InGaAlPAs2 (Cm) / MACE-MPA-0 (machine-learned potential) / cell volume (12 atoms): 292.8 Å³ / volume per atom: 24.40 Å³
Al2SiS (I-42d) / DFT-LDA / unit-cell volume: 336.3 Å³ / number of atoms in the cell: 16 / volume per atom: 21.02 Å³